compound & space group & method & states at Fermi level with spin-orbit coupling [per eV per atom] \\
\hline
ZrTa2Te6 & C2/m & r²SCAN+rVV10 & 0.62 \\
AuZnAl intermetallic & #216 & r²SCAN & 0.33 \\
AsSnTe3 & #160 & r²SCAN+rVV10 & 0.46 \\
Zr3Au2Al7 intermetallic & #166 & r²SCAN & 0.31 \\